formula & space group & case & functional & ε_⊥ (normal to the (001) plane) [%] \\
\hline
Ga2Se2Te & I41md & +0.75% biaxial strain in the (001) plane & hybrid DFT (HSE06) & -0.410 \\
TiTaO4 & I-4m2 & biaxial ε_∥ = -0.8%, (001) plane & DFT (r2SCAN) & 1.136 \\